Computed values

ZrRuC (space group P-62m) by DFT (r2SCAN) → magnitude of e²qQ/h at the Ru site 17.6 MHz, frequency of the uppermost Ru NQR line 4.99 MHz
La12Co6In (space group Im-3, No. 204) by DFT (r2SCAN) → magnitude of e²qQ/h at the Co site 35.6 MHz, frequency of the uppermost Co NQR line 7.63 MHz, indium electric field gradient (V_zz) -0.11 ×10²¹ V/m², In-site field-gradient asymmetry parameter 0.21, magnitude of e²qQ/h at the In site 2.07 MHz, frequency of the uppermost In NQR line 0.343 MHz
CsNdZnSe3 (space group Cmcm) by r2SCAN+rVV10 → magnitude of e²qQ/h at the Zn site 12.4 MHz, frequency of the uppermost Zn NQR line 3.70 MHz
Rb2BeSiO4 (space group Fddd, No. 70) by DFT (r2SCAN) → magnitude of e²qQ/h at the Be site 0.061 MHz, frequency of the uppermost Be NQR line 0.030 MHz, silicon electric field gradient (V_zz) -2.75 ×10²¹ V/m², Si-site field-gradient asymmetry parameter 0.26, oxygen electric field gradient (V_zz) 3.46 ×10²¹ V/m², O-site field-gradient asymmetry parameter 0.43
Y2ScHfN4 (space group P2/m) by DFT (r2SCAN) → magnitude of e²qQ/h at the Hf site 372 MHz, frequency of the uppermost Hf NQR line 73.4 MHz
Nb2V3Pt (space group P6_3/mmc, No. 194) by DFT (r2SCAN) → magnitude of e²qQ/h at the V site 3.11 MHz, frequency of the uppermost V NQR line 0.654 MHz
Ba2Ag6Zn3 (space group P-62m, No. 189) by DFT (r2SCAN) → magnitude of e²qQ/h at the Zn site 10.8 MHz, frequency of the uppermost Zn NQR line 2.98 MHz
CoRh6Zn (space group C2/m, No. 12) by DFT (r2SCAN) → magnitude of e²qQ/h at the Zn site 0.461 MHz, frequency of the uppermost Zn NQR line 0.124 MHz
Ca2MgPd3As4 (space group P-4m2, No. 115) by DFT (r2SCAN) → magnitude of e²qQ/h at the Mg site 0.307 MHz, frequency of the uppermost Mg NQR line 0.092 MHz
ScMg2Rh2 (space group Cmmm) by DFT (r2SCAN) → magnitude of e²qQ/h at the Mg site 4.31 MHz, frequency of the uppermost Mg NQR line 1.23 MHz, rhodium electric field gradient (V_zz) 4.96 ×10²¹ V/m², Rh-site field-gradient asymmetry parameter 0.31
KNaZrS3 (space group C2/c, No. 15) by r2SCAN+rVV10 → magnitude of e²qQ/h at the Na site 1.10 MHz, frequency of the uppermost Na NQR line 0.584 MHz, zirconium electric field gradient (V_zz) -4.27 ×10²¹ V/m², Zr-site field-gradient asymmetry parameter 1, magnitude of e²qQ/h at the Zr site 18.2 MHz, frequency of the uppermost Zr NQR line 4.81 MHz
InVI2F (space group P4/mmm, No. 123) by r2SCAN+U+rVV10 → magnitude of e²qQ/h at the V site 10.0 MHz, frequency of the uppermost V NQR line 2.15 MHz, iodine electric field gradient (V_zz) -20.1 ×10²¹ V/m², I-site field-gradient asymmetry parameter 0.96, magnitude of e²qQ/h at the I site 334 MHz, frequency of the uppermost I NQR line 88.9 MHz